First-principles data

Formula, Symmetry, Case, Functional, Remark, Result
La2Ir4Si4ON, P4/mmm, -, MACE-MPA-0 (machine-learned potential), -, lowest ω_opt(Γ) (< 0 if imaginary) 55.24 cm-1
Ta2B(101) (CuAl2 structure)–Sc(0001) interface, -, -, r2SCAN+rVV10, -, W_sep 3.89 J/m^2; metal–substrate work of adhesion Wa (not exceeding 2σ_metal) 3.00 J/m^2; θc 0 degrees; interlayer distance at the interface 1.89 Å
ZnRhF5, "C2/c, No. 15", substitutional In on the Zn site (In_Zn), r2SCAN with HSE06 band edges, further charges may be stable, full width at half maximum of the emission band at room temperature for hole capture at charge 0 0.56 eV
ZnV2O6, P-1, at 600 K, DFT (r2SCAN), -, cubic-to-harmonic force ratio in percent at classical thermal displacements 21; % of heat-carrying phonon scattering from 4ph processes 16; coherence contribution to lattice thermal conductivity in percent 41